NbCoNiAl (P42/mmc) by r²SCAN (remark: doubtful) => unit-cell volume (8 atoms) 105.2 Å³
MnNi₅Zn₆ (Immm, no. 71) by SevenNet-0 (machine-learned potential) => unit-cell volume 296.3 Å³, number of atoms in the cell 24
Th₄Ni₄Si₇ (Cmcm, no. 63) by r²SCAN => unit-cell volume 1066 Å³, number of atoms in the cell 60
HfSSe (P3m1, no. 156) by DFT-LDA => unit-cell volume 64.79 Å³, number of atoms in the cell 3, volume per atom 21.60 Å³
NiAgPd2Au2 (P3m1) by MACE-MPA-0 (machine-learned potential) => unit-cell volume (Z = 1) 97.29 Å³
Ta₃W₂Ti (P3m1, no. 156) by r²SCAN => unit-cell volume 101.8 Å³, number of atoms in the cell 6, volume per atom 16.96 Å³
CdScPdNi (P4₂/mmc, no. 131) by r²SCAN => unit-cell volume (8 atoms) 130.2 Å³
K₅LiSbAs (R3m, no. 160) by r²SCAN => unit-cell volume (hexagonal axes, 24 atoms) 839.3 Å³
SrCa3Cu (P21/m) by r²SCAN => unit-cell volume 387.8 Å³, number of formula units Z 2
MgSn₂O₃ (C2/m, no. 12) by PET-MAD-S 1.6+D3(BJ) (machine-learned potential) => unit-cell volume 399.4 Å³, number of atoms in the cell 24, volume per atom 16.64 Å³
HfNb₃C₂P₂ (P3m1, no. 156) by HSE => unit-cell volume 110.0 Å³, number of atoms in the cell 8
Gd₃CoNi (C2/m, no. 12) by PBE+U => unit-cell volume 464.0 Å³, number of formula units Z 4, volume per atom 23.20 Å³
MnRe2O8 (C2/m) by r2SCAN+U+rVV10 => unit-cell volume 319.2 Å³, number of atoms in the cell 22
In3As2Sb (Cmc21) by SevenNet-0+D3(BJ) (machine-learned potential) => unit-cell volume (24 atoms) 731.7 Å³
Na₂Er₂O(BO₃)₂ (P2₁/c, no. 14) by r²SCAN => unit-cell volume (52 atoms) 579.8 Å³
Pr3CrCu2 (I41/amd) by GGA-PBE => unit-cell volume 1137 Å³, number of atoms in the cell 48, volume per atom 23.69 Å³
Ga₃AlN₂Sb₂ (Cm, no. 8) by PET-OMAD-S (machine-learned potential) => unit-cell volume 317.3 Å³, number of atoms in the cell 16
Bi₃AlO₆ (R3, no. 146) by SevenNet-l3i5 (machine-learned potential) => unit-cell volume (hexagonal axes) 434.7 Å³, number of formula units Z 3, volume per atom 14.49 Å³
LaAu₂ZnAl (F222, no. 22) by HSE => unit-cell volume (20 atoms) 423.8 Å³
MnRhBi (F-43m, no. 216) by SevenNet-l3i5 (machine-learned potential) => unit-cell volume (Z = 4) 244.3 Å³, volume per atom 20.36 Å³
LiGaH₄ (I-42m, no. 121) by GGA-PBEsol => unit-cell volume 118.2 Å³, number of atoms in the cell 12
CuAlSe₂ (P3m1, no. 156) by HSE => unit-cell volume (4 atoms) 88.86 Å³
TiNb₁₄In (P4/mmm, no. 123) by r²SCAN => unit-cell volume 290.7 Å³, number of formula units Z 1
Sr2Zn4GaSn3 (P-4m2) by r²SCAN => unit-cell volume 231.9 Å³, number of formula units Z 1, volume per atom 23.19 Å³